r²SCAN+U predicts that RaNiO₂ in Cmcm, orthorhombic has a unit cell volume of 295.2 Å³ and a number of atoms in the cell of 16.
PET-OMAD-S (machine-learned potential) predicts that α-quartz SiO₂ in P3₂21, trigonal has a volume of the unit cell (Z = 3) of 116.0 Å³.
r2SCAN gives LuYAl2O6 in R32 a volume of the conventional unit cell (hexagonal axes) of 299.6 Å³ and a number of atoms in the cell of 30.
r²SCAN+rVV10 predicts that Ag2HgGeTeSe3 in P1 has a conventional cell volume (Z = 1) of 212.5 Å³.
r²SCAN+rVV10 predicts that In₂Ta₃Se₆ in P6̄m2, hexagonal has a cell volume (Z = 1) of 247.8 Å³.
PBEsol gives UNi₂Al₃ in P6/mmm, hexagonal (remark: not the ground state) a unit-cell volume of 90.82 Å³ and a number of formula units Z of 1.
r2SCAN gives PbSnO3 in C2/m a cell volume of 300.2 Å³ and a number of formula units Z of 4.
r2SCAN predicts that SmNi₂Si₂ in I4/mmm, tetragonal has a volume of the unit cell (Z = 2) of 152.3 Å³.
r²SCAN+D3(BJ) gives NbW₃S₃Se₅ in P3m1, trigonal a unit-cell volume of 238.1 Å³ and a number of formula units Z of 1.
r2SCAN gives MnPt₂Cu₅ in Pbam, orthorhombic a unit-cell volume of 205.8 Å³ and a number of atoms in the cell of 16.
SevenNet-l3i5 (machine-learned potential) gives Ga₄N₃As in P3m1, trigonal (remark: doubtful: it relaxed to a cell whose proportions differ from the given one's by over 8%) a volume of the conventional unit cell (8 atoms) of 109.4 Å³.
r2SCAN gives YLa₂Ga₃ in P4/mmm, tetragonal a cell volume V (6 atoms) of 152.4 Å³.